First-principles data

| formula | symmetry | system | functional | remark | result | expt. |
|---|---|---|---|---|---|---|
| HfZrO<sub>4</sub> | Pc | F<sub>O</sub> defect, an ordered alloy | HSE06 hybrid DFT | - | charge-state transition level (0/+1) referenced to the VBM 5.26 eV; charge-state transition level (0/+1) under the CBM 0.33 eV; charge-state transition level (-1/0) referenced to the VBM 5.32 eV; charge-state transition level (-1/0) under the CBM 0.26 eV | - |
| rhombohedral Sc<sub>2</sub>Ti<sub>3</sub>Zn<sub>2</sub> | R3m | - | r2SCAN meta-GGA | - | CIELAB lightness 79; a* value -2; CIELAB b* (+ yellow, − blue) 1; C* (CIELAB color) 3 | - |
| Na6GaGe2 | C2/m | - | r2SCAN+rVV10 | - | plasma frequency along the a axis 1.68 eV; b-axis plasma frequency 5.26 eV; ħω_p,c 2.69 eV; maximum directional plasma frequency ω<sub>p</sub>,max 5.26 eV | - |
| orthorhombic BaCuSb<sub>3</sub> | Cmcm | - | r2SCAN+rVV10 | - | CIELAB lightness 79; a* value 1; CIELAB b* (+ yellow, − blue) 3; C* (CIELAB color) 3 | - |
| monoclinic Y<sub>6</sub>BiSb<sub>2</sub>Te<sub>3</sub> | C2/m | - | r2SCAN+rVV10 | - | product of resistivity and electron mean free path along the least favourable axis 24.5 ×10⁻¹⁶ Ω m² | - |
| triclinic C<sub>16</sub>H<sub>15</sub>NO | P1 | - | r2SCAN+rVV10 | - | Pugh's ductility index (B/G) 2.54; longitudinal wave velocity 3.57 km/s; S-wave velocity V<sub>S</sub> 1.81 km/s; average sound speed v<sub>avg</sub> 2.03 km/s; Θ<sub>D</sub> 292 K; glass limit of κ<sub>lat</sub> 0.93 W/mK | - |
| monoclinic SrZrO<sub>3</sub> | C2/c | (110) face, 11.1 Å film | HSE12 | - | calculated VBM–CBM gap 3.9 eV | - |
| rhombohedral LiSbO<sub>3</sub> | R-3c | - | r2SCANh | - | calculated minimum direct band gap 3.809 eV | - |
| Pm-3m Ni3Ge(110) on I4/mmm Ba2ZrO4(001) | - | - | r2SCAN+rVV10 | this method failed a lab check: work of separation | work of separation W<sub>sep</sub> 1.58 J/m² | - |
| monoclinic Zr<sub>4</sub>Co<sub>2</sub>In<sub>5</sub> | P2/m | (10-1) face, top layer In, then In | r2SCAN meta-GGA | - | surface energy γ 1.2 J/m² | - |
| orthorhombic RbAgPuTe<sub>3</sub> | Cmcm | - | r2SCAN+rVV10 | - | splitting between the top valence band and the next same-spin band 0.00 eV | - |
| SrCaAl4Te8 | P422 | - | HSE06 hybrid DFT | - | calculated smallest valence-to-conduction band separation at the same k-point 2.07 eV | - |
| hexagonal NpPt<sub>6</sub>B<sub>2</sub> | P6/mmm | - | r2SCAN meta-GGA | - | unsigned on-site spin magnetic moment (Np, w/ SOC) 3.41 Bohr magnetons | - |
| Hf<sub>2</sub>S(10-12) (P6<sub>3</sub>/mmc) covered by Ta<sub>4</sub>N<sub>5</sub>(001) (I4/m) | - | - | r2SCAN+rVV10 | - | work of separation W<sub>sep</sub> 3.05 J/m²; minimum interfacial distance 2.25 Å; ΔΦ (Ta<sub>4</sub>N<sub>5</sub> relative to Hf<sub>2</sub>S) -1.12 eV | - |
| BiAuS2 | Cm | - | r2SCAN shifted to the HSE06 gap + SOC | - | static refractive index n(0) 3.49; optical permittivity ε<sub>opt</sub> 12.2; 589 nm refractive index 4.23; birefringence in the long-wavelength limit 0.583; optical anisotropy Δn (589 nm) 0.885; direct absorption onset at α = 1 μm⁻¹ 1.31 eV | - |
| monoclinic Sr<sub>2</sub>ZnO<sub>2</sub>I<sub>2</sub> | C2/m | - | HSE06+BSE | - | 589 nm refractive index with excitonic contributions included 2.248 | - |
| trigonal AuCu<sub>3</sub>Sn<sub>4</sub> | P-3m1 | -1% uniaxial strain along [11-20] | GGA-PBEsol | - | DOS within ~0.2 eV of E<sub>F</sub> 0.324 states/eV per atom; E<sub>strained</sub> − E<sub>unstrained</sub> 0.332 meV atom⁻¹; axial stress under uniaxial loading (tensile positive) -0.624 GPa | - |
| monoclinic MgZnNi<sub>4</sub>O<sub>8</sub> | C2/m | - | r2SCAN+U | - | B<sub>0</sub> 155 GPa | - |
| monoclinic Ba<sub>4</sub>Sr<sub>6</sub>PdPt | C2/m | - | HISS | - | DOS within ~0.4 eV of E<sub>F</sub> 0.824 states/eV per atom; mixing enthalpy with respect to Immm Ba<sub>2</sub>Sr<sub>3</sub>Pd and Immm Ba<sub>2</sub>Sr<sub>3</sub>Pt -1.295 meV atom⁻¹ | - |
| RbCaF<sub>3</sub>(110) (Pm-3m) deposited on CuGaTe<sub>2</sub>(110) (I-42d) | - | - | r2SCAN+rVV10 with HSE06 band edges | - | VBM of RbCaF<sub>3</sub> relative to CuGaTe<sub>2</sub> -5.34 eV; CBM of RbCaF<sub>3</sub> relative to CuGaTe<sub>2</sub> 2.18 eV | - |
| orthorhombic Sr<sub>2</sub>Cu<sub>2</sub>O<sub>5</sub> | Pbam | (100) face, top layer a half layer of O, then SrO | r2SCAN meta-GGA | - | surface energy γ 1.2 J/m² | - |
| Fm-3m SrO(100) on F-43m BN(100) | - | - | r2SCAN+rVV10 | - | work of separation W<sub>sep</sub> 3.76 J/m²; minimum interfacial distance 1.46 Å; interface dipole barrier -4.75 eV | - |
| orthorhombic SrAg<sub>2</sub>Zn | Cmcm | - | r2SCAN meta-GGA | - | d<sub>NN</sub>(Ag–Zn) 2.60 Å; d<sub>NN</sub>(Sr–Ag) 3.39 Å | - |
| trigonal Tl<sub>3</sub>AcOs<sub>2</sub>O<sub>9</sub> | P-3m1 | - | r2SCAN meta-GGA | - | main component V<sub>zz</sub> of the EFG tensor at Ac -40.8 ×10²¹ V/m²; (V<sub>xx</sub> − V<sub>yy</sub>)/V<sub>zz</sub> at the Ac site 0.13 | - |
| MnP-type PdSi | - | -3.6% biaxial strain in the (100) plane, other dimensions held | HSE06 hybrid DFT | - | calculated VBM–CBM gap 0.0 eV | unstrained PdSi (B31, Pnma): band gap = 0 eV (a metal, no gap) |
| tetragonal Ba<sub>2</sub>RhO<sub>4</sub> | I4/mmm | - | r2SCAN meta-GGA | - | average spin moment m<sub>s</sub> per Rh site including the moments it induces 1.12 Bohr magnetons | - |
| CaC2-type BaO<sub>2</sub> | - | - | r2SCAN+rVV10 | - | B<sub>0</sub> 82 GPa | bulk modulus = 105 GPa |
| orthorhombic La<sub>6</sub>Mg<sub>5</sub>Sn | Cmmm | - | r2SCAN meta-GGA | - | 5p-projected electron count per Sn site in the occupied bands 3.0; DOS-weighted average of E − E<sub>F</sub> over occupied Sn 5p states -1.80 eV | - |
| orthorhombic LiSi<sub>2</sub>N<sub>3</sub> | Cmc2<sub>1</sub> | H<sub>i</sub> defect, in the growth that favours it most | r2SCAN with HSE06 band edges | - | defect formation energy E^f for a mid-gap Fermi level 1.89 eV | - |
| cubic NiPdZnGa | F-43m | - | r2SCAN meta-GGA | - | calculated VBM–CBM gap 0.0 eV | - |
| YAgO2 | Pnma | - | r2SCAN shifted to the HSE06 gap | - | static refractive index n(0) 2.18; optical permittivity ε<sub>opt</sub> 4.74; 589 nm refractive index 2.26; birefringence in the long-wavelength limit 0.059; optical anisotropy Δn (589 nm) 0.079; Abbe no. 18 | - |
| trigonal SrFe<sub>2</sub>O<sub>6</sub> | P-31m | - | PBEsol+SOC | not the ground state | net magnetic moment μ 0.7 Bohr magnetons per atom | - |